First-principles data

Q: What does r²SCAN give for Cu₂Al₆O₁₇B₄ (No. 8) (temp. 600 K)?
A: The κL along a in a single 100 nm grain is 1.4 W/(m·K), the phonon thermal conductivity in the b direction inside one 100 nm grain is 2.2 W/(m·K) and the κL along c in a single 100 nm grain is 1.4 W/(m·K).

Q: What does r2SCAN+U give for WTl₂RbF₆ (No. 12)?
A: The computed energy band gap is 1.76 eV.

Q: What does MACE-MPA-0 (machine-learned potential) give for Al₈Ni₂Rh₄PtIr (No. 44) (uniaxial strain ε = -4.5% along [001])?
A: The volume is 13.3 A^3/atom.

Q: What does r2SCAN+rVV10 give for Ba5In4Te4S7 (Imm2)?
A: The Ba RMS displacement per axis at 0 K is 0.042 angstrom, the In RMS displacement per axis at 0 K is 0.042 angstrom, the Te RMS displacement per axis at 0 K is 0.044 angstrom and the S RMS displacement per axis at 0 K is 0.056 angstrom.

Task: estimate the r²SCAN result for RuSrBa₂Se₆ (No. 148) (remark: doubtful).
Answer: volume 29.8 A^3/atom

Q: What does r2SCAN+rVV10 give for Sn₄SrTe₆ (No. 1)?
A: The occupied Te 5p band center relative to the valence band maximum is -2.54 eV.

Task: estimate the r²SCAN result for Zn₂RhSc (No. 139).
Answer: mean Sc Bader volume 10.1 Å3, mean Rh Bader volume 20.5 Å3 and mean Zn Bader volume 15.0 Å3

Q: What does r²SCAN give for Rh₉WV₂ (No. 123)?
A: The mean Bader effective charge QB of V is 1.29 e, the mean Bader effective charge QB of W is 1.14 e and the mean Bader effective charge QB of Rh is -0.41 e.

Task: estimate the r2SCAN+U result for CsTiF4 (P4/nmm) (at 300 K).
Answer: 50% quantile of the κL-weighted phonon frequency distribution 245 cm⁻¹ and 90% quantile of the κL-weighted phonon frequency distribution 385 cm⁻¹

Q: What does r2SCAN+rVV10 give for Pmmn Cu3Sn(100) on P42/mnm MgF2(101)?
A: The smallest cross-interface atomic separation is 2.33 angstrom and the dipole potential step across the interface is 0.512 eV.

Q: What does r2SCAN+U+rVV10 shifted to the HSE06 gap give for K3Na3VCl8 (R-3m)?
A: The static index of refraction (electronic only) is 1.59, the ion-clamped dielectric constant is 2.51, the refractive index at 589 nm is 1.60, the long-wavelength birefringence is 0.005, the birefringence Δn at 589 nm is 0.005 and the Abbe number is 49.

Q: What does r²SCAN give for AuAg₂Mg₄Ba (No. 166)?
A: The interband imaginary permittivity ε″ at 3 eV is 5.1 and the interband imaginary permittivity ε″ at 5 eV is 2.8.

Q: What does r2SCAN+U give for NiMgF₆ (No. 148) (temp. 600 K)?
A: The κL along a in a single 100 nm grain is 3.7 W/(m·K), the phonon thermal conductivity in the b direction inside one 100 nm grain is 3.7 W/(m·K) and the κL along c in a single 100 nm grain is 4.8 W/(m·K).

Task: estimate the r2SCAN+rVV10 result for BiRb₂Cs (No. 225).
Answer: Cs 5p electron count per atom (filled states) 6.0, occupied Cs 5p band center relative to the valence band maximum -10.37 eV, Rb 4p electron count per atom (filled states) 6.0, occupied Rb 4p band center relative to the valence band maximum -12.31 eV, Bi 6s electron count per atom (filled states) 1.8 and occupied Bi 6s band center relative to the valence band maximum -8.91 eV

Q: What does HSE06 give for cubic perovskite barium zirconium oxide?
A: The ion-clamped dielectric constant is 4.24, the optical index n is 2.06, the birefringence is 0.000, the sub-bandgap reflectance is 0.120 and the electronic polarizability volume is 9.22 Å³ per formula unit.
As measured, it has an electronic permittivity of 4.

Task: estimate the r2SCAN+rVV10 result for GaSiSe₃ (No. 162).
Answer: zz component of the Se electric-field-gradient tensor in its principal axis system 18.4 ×10²¹ V/m² and EFG asymmetry (Se) 0.25

Q: What does PBEsol give for Al₃Cu₂RhZr₃ (No. 189)?
A: The lowest Γ-point phonon frequency excluding acoustic modes (imaginary reported as negative) is 127.5 cm⁻¹, the phonon-induced electrical resistivity parallel to the basal plane at 300 K is 75.37 micro-ohm cm, the c-axis resistivity due to electron-phonon scattering at 300 K is 41.32 micro-ohm cm, the λep is 0.423 and the electron mean free path at 300 K is 3.258 nm.

Task: estimate the r2SCAN+rVV10 result for NaTl2InI6 (R3).
Answer: computed minimum vertical gap between the valence and conduction bands 1.85 eV and computed SOC-corrected band gap 1.53 eV

Q: What does r²SCAN give for PtIrO4 (Cmmm)?
A: The density of electronic states at εF is 0.32 per eV per atom.

Q: What does r2SCAN+rVV10 give for a-Si₀.₈₅Sr₀.₁₅O₁.₈₅ (remark: a learned potential made the glass; this method failed its lab check; its conductivities tend to be low)?
A: The vibrational thermal conductivity at 600 K in the Allen–Feldman model is 0.961 W/(m·K).

Task: estimate the r²SCAN result for CdSrAsF (No. 129).
Answer: mean Sr Bader volume 18.2 Å3, mean Cd Bader volume 20.0 Å3, mean As Bader volume 31.9 Å3 and mean F Bader volume 14.6 Å3

Q: What does r2SCAN+rVV10 give for BiInLu₂O₆ (No. 146)?
A: The me* is 0.89 m0.

Q: What does r2SCAN+rVV10 give for AuO (No. 14)?
A: The in-plane electron effective mass is 2.1 m0, the me* (DOS) is 3.6 m0, the conduction band effective density of states Nc at 300 K is 1.7e+20 cm^-3, the energy offset of the second conduction band from the first is 0.60 eV, the hole effective mass mh* is 0.68 m0 and the effective mass of holes within the layers is 0.55 m0.

Task: estimate the rVV10 result for PtSn₂S₄Se₂ (No. 12) (-1% isotropic strain within the (100) plane).
Answer: strain energy 0.921 meV per atom and mean in-plane stress σ∥ (positive = tensile) -0.642 GPa

Task: estimate the WC result for RhTa₃ (No. 223) (remark: doubtful: it includes the strain energy of another functional's geometry).
Answer: formation energy from the elements -0.33 eV per atom

Task: estimate the r2SCAN+rVV10 result for RhLa₃Sb (No. 62).
Answer: zz component of the Rh electric-field-gradient tensor in its principal axis system 20.6 ×10²¹ V/m², EFG asymmetry (Rh) 0.09, zz component of the Sb electric-field-gradient tensor in its principal axis system -2.49 ×10²¹ V/m², EFG asymmetry (Sb) 0.43, unsigned quadrupole coupling constant (QCC) of Sb 32.8 MHz and Sb NQR frequency ν_NQR (highest line) 9.51 MHz

Q: What does r2SCAN+rVV10 give for Ce₂Sb (No. 139)?
A: The logarithmic volume derivative of the magnetic moment is 1.16 and the K is 51.8 GPa.

Task: estimate the r2SCAN+rVV10 result for CaAuBi2 (I4/mmm).
Answer: σ_abs/V for a small spherical nanoparticle in water at λ = 400–700 nm 17 μm²/μm³ and σ_abs/V for a small spherical nanoparticle in water at λ = 700–1350 nm 4.6 μm²/μm³

Q: What does r2SCAN+rVV10 give for Sm3Au3Bi4 (I-43d)?
A: The volume is 26.0 A^3/atom.

Task: estimate the HSE06 result for Ti₂CSi (No. 194).
Answer: formation energy from the elements -0.93 eV per atom

Q: What does r²SCAN give for FeCa₃LiO₆ (No. 167)?
A: The D_calc is 3.76 g/cm3, the decomposition energy ΔEd (compound minus competing phases) is -54 meV per atom and the cohesive energy per atom is 5.25 eV per atom.

Q: What does r2SCAN + SOC give for n-type carriers in H-lanthanum orthoborate (No. 11)?
A: The max. power factor/τ (T = 300 K) is 8.4 ×10¹⁰ W/(m K² s), the max. power factor/τ (T = 600 K) is 15 ×10¹⁰ W/(m K² s) and the max. power factor/τ (T = 900 K) is 16 ×10¹⁰ W/(m K² s).